Calculated properties

Q: What does DFT (r2SCAN) give for Cs2RbCoF5 (space group #127) (remark: another spin order may be lower)?
A: The net magnetic moment is 3.01 μB/formula unit.